DFT results

crystal, space group, system, theory, remark, result
Ba2Bi2O2Se3, C2/m, -, r2SCAN+rVV10 and r2SCAN, -, electron–LO-phonon coupling constant α_e 2.07; stabilisation energy of the electron polaron 51 meV; mean longitudinal optical phonon energy 24 meV
Mg3Cu4In, I4/mmm, -, HSE06, -, calculated E_gap 0.0 eV
Ta4Ga2C, C2/m, -, r2SCAN, -, density 13.20 g/cm³; formation energy ΔE_cp relative to the most competing phases 126 meV per atom; cohesive energy E_c 6.82 eV per atom; DOS at the Fermi level 0.34 per eV per atom
Rb2TiF5, Immm, "(010) surface plane, film thickness 6.3 Å", PBEsol, -, density of states within about 0.2 eV of the Fermi energy 0.471 states/eV per atom; spin polarization near the Fermi level 85.55 %; highest spin moment of any atom 0.577 μB
RhIr2O6, P321, -, r2SCAN, -, spin contribution to the total magnetic moment with SOC 0.76 μB per formula unit
Ti3PbN, Cmcm, -, r2SCAN, -, modulus of elasticity in shear 55 GPa; elastic modulus (E) 144 GPa
La2PdO4, Cmce, -, r2SCAN, -, n-type DOS effective mass 4.6 m₀; N_c at room temperature 2.5e+20 cm^-3; energy distance from the lowest conduction band to the next 2.87 eV; hole effective mass 2.2 m₀; hole DOS mass m_dh 15 m₀; hole effective density of states (Nv) at room temperature 1.5e+21 cm^-3
ScNiAl2, Cmcm, -, r2SCAN, -, square root of the per-axis mean-square displacement (MSD) of Sc at 0 K 0.046 Å; square root of the per-axis mean-square displacement (MSD) of Ni at 0 K 0.041 Å; square root of the per-axis mean-square displacement (MSD) of Al at 0 K 0.050 Å
Mg3RhAl3Si2, P-62m, "(10-10) surface plane, film thickness 17.4 Å", r2SCAN, -, density of states within about 0.2 eV of the Fermi energy 0.323 states/eV per atom
SiICl2, C2/m, -, r2SCAN+rVV10, -, shortest Si–Cl bond length 2.04 Å; shortest Si–I bond length 2.42 Å
Ag7Sn, Fm-3m, "neutral Ag antisite on the Sn site (Ag(Sn)), supercell of 32 atoms", r2SCAN, doubtful, density of states within about 0.4 eV of the Fermi energy 0.250 states/eV per atom
CaTi2O4, I41/a, -, r2SCAN+U, -, calculated minimum direct band gap 1.54 eV
monoclinic gallium oxide, -, defect pair of C replacing O and N replacing O (C(O)–N(O)), HSE06, -, metastable (0/-) charge transition level above the VBM 2.54 eV; metastable (0/-) charge transition level below the CBM 1.64 eV
MgF2(110)/BaAu2P4(011) stack, -, -, r2SCAN+rVV10, -, ideal work of separation 0.54 J m⁻²; d_min (film–substrate) 2.46 Å; dipole potential step across the interface 0.21 eV
TiNi4Zn5, P4/mmm, -, r2SCAN, -, V_zz at the Ti nucleus 2.06 ×10²¹ V/m²; electric field gradient asymmetry η at the titanium nucleus 0.00; absolute value of eQV_zz/h at the titanium nucleus 12.3 MHz; highest-frequency Ti NQR line 2.63 MHz
TaWSi2C4, P3m1, -, HSE06, -, lowest zone-center optical phonon frequency (negative if imaginary) 76.66 cm-1
CoMoO3(SeO3)·H2O, P-1, -, r2SCAN+U, -, "largest phonon frequency in the Brillouin zone 3479 cm-1; ω_LO,max at Γ 3479 cm-1; ⟨ω_ph⟩ 595 cm-1; Θ_D from the first moment of the phonon DOS 1142 K; largest phonon DOS gap 1740 cm-1; zero-point energy 110.7 meV per atom"
Ga2AlB5N8, Pm, "neutral N vacancy (V(N)) (site 5 of 8), supercell of 32 atoms", HSE06, -, calculated HOMO-LUMO energy gap ΔE_HL 0.000 eV
Mg2RhAu5, Pbam, -, r2SCAN, -, cell volume per atom 17 Å³ per atom
Na3Y3PaSe8, R-3m, -, r2SCAN+rVV10, -, yttrium 4d occupation number per atom 1.7; protactinium 6d occupation number per atom 2.4; protactinium 5f occupation number per atom 1.8; normalized first moment of the occupied Pa 5f projected density of states about the VBM -1.05 eV; selenium 4p occupation number per atom 4.8; normalized first moment of the occupied Se 4p projected density of states about the VBM -3.19 eV
CaAg4F7, P-1, -, r2SCAN, -, E_f -1.9 eV per atom
NiN2S2, C2/m, -, r2SCAN+rVV10, -, m_e* along a 0.62 m₀; effective mass of electrons along the crystallographic b axis 0.65 m₀; effective mass of electrons along the ab-plane normal 39 m₀
Na2NpO2Cl4, C2/m, -, r2SCAN, -, energy separation to the next valence band of the same spin 0.86 eV; energy spacing ΔE between the α- and β-spin valence-band tops 0.84 eV
BaMg2Ga, Cmcm, -, r2SCAN, -, Re ε_r at 633 nm wavelength -3.2; absorptive part ε_2 of the complex permittivity for 633 nm light 23
barium gallate, P6_322, -, r2SCAN, -, density 5.08 g/cm³
Ti2TlC, P6_3/mmc, -, r2SCAN, -, ⟨q_Bader⟩(Ti) 1.51 e; ⟨q_Bader⟩(Tl) -0.87 e; ⟨q_Bader⟩(C) -2.16 e
Pr2Mo4O15, P-1, -, HSE06, 4f levels left out, calculated E_gap 4.4 eV
MgSn4Te5, R-3m, temp. 300 K, r2SCAN+rVV10, "These force constants put the top of the spectrum at 202 cm⁻¹, where frozen waves give 222, so the fit is doubtful", cubic force at classical thermal amplitudes (% of harmonic) 26; percentage contribution of four-phonon processes to the scattering of heat-carrying phonons 18; 100 × κ_C/(κ_P + κ_C) 35
Cs2LiTbCl6, Fm-3m, -, r2SCAN+rVV10, -, electron band mass 1.50 m₀
a-Ni60Nb31Mo9, -, -, r2SCAN, a learned potential made the glass, DC electrical resistivity at room temperature in the Kubo–Greenwood formalism 145 μΩ-cm
Y3Ir2Sn3, Cmcm, -, r2SCAN, -, wavelength of the dip in reflectivity 580 nm; reflectance R(λ_dip) 40 %
potassium ferrate, Pnma, -, r2SCAN+U, -, elastic constant C44 9.5 GPa; elastic constant C55 18.9 GPa; elastic constant C66 17.5 GPa